GeNb2O6 [R3m] by r²SCAN => average on-site harmonic force constant for germanium 136 N/m, average on-site harmonic force constant for niobium 498 N/m, average on-site harmonic force constant for oxygen 209 N/m
GaAl3N4 [Cm] by r²SCAN => average on-site harmonic force constant for gallium 320 N/m, average on-site harmonic force constant for aluminum 346 N/m, average on-site harmonic force constant for nitrogen 337 N/m
C14 MoBe2 [P63/mmc] by r²SCAN => average on-site harmonic force constant for molybdenum 278 N/m, average on-site harmonic force constant for beryllium 145 N/m
CaNbSbO6 [P-31c] by r²SCAN => average on-site harmonic force constant for calcium 96 N/m, average on-site harmonic force constant for niobium 452 N/m, average on-site harmonic force constant for antimony 594 N/m, average on-site harmonic force constant for oxygen 221 N/m